1. Zr2SSe3 [Pmm2]: rVV10 volume of the conventional unit cell 303.0 Å³, number of formula units Z 2